{"formula": "Al4PtCo3", "sg": "R3", "xc": "PET-OMat-S (machine-learned potential)", "unit cell volume (hexagonal axes) [Å³]": 308.8, "number of formula units Z": 3}
{"formula": "stannite CdAg2GeSe4", "xc": "DFT (LDA)", "unit cell volume (Z = 2) [Å³]": 401.0}
{"formula": "CaLa2PbO6", "sg": "R-3", "xc": "N12", "unit cell volume (hexagonal axes) [Å³]": 459.7, "number of formula units Z": 3, "volume per atom [Å³]": 15.32}
{"formula": "Al5LiS8", "sg": "F-43m", "xc": "DFT (r2SCAN)", "unit cell volume (56 atoms) [Å³]": 1002, "volume per atom [Å³]": 17.89}